Computed values

Sn3Ge4C(11-20) surface (No. 156), d_slab = 8.1 Å by HISS => theoretical band gap 0.0 eV
Ba2AgOsO6 (I4/m) by HSE06 => theoretical band gap 1.2 eV
Sn2TaSe6 (No. 12) by r²SCAN+rVV10 => theoretical band gap 0.0 eV
CrVMoO7 (P-1) by HSE06 => theoretical band gap 3.8 eV
ZnFe2S4 (No. 7) by HSE06 => theoretical band gap 2.2 eV
SO2Cl2 (Fdd2), at 2 GPa by HSE06+D3 => theoretical band gap 5.9 eV
SnMg2F6 (P-62m), +0.5% uniaxial strain along [0001] by PBEsol => theoretical band gap 3.9 eV
SrCaSn2O6 (No. 123) by HSE06 => theoretical band gap 3.3 eV
HfScCu (No. 107) by PBEsol+SOC => theoretical band gap 0.0 eV
Na4BaAs2 (No. 166) by evGW@r²SCAN => theoretical band gap 1.3 eV
SiSF8 (No. 35) by HSE06+D3 => theoretical band gap 7.0 eV
K2Na(O2)2 (No. 72) by r²SCAN => theoretical band gap 0.0 eV